First-principles data

Formula	Symmetry	Method	Volume [Å³ per atom]
AuAgCl6	P312, trigonal	DFT-LDA	21